First-principles data

Crystal	Symmetry	Theory	States at the Fermi level [per eV per atom]
Ca3Mg9Rh2	Immm	r2SCAN	0.53
CuNiZr4	I422, tetragonal	r2SCAN	0.93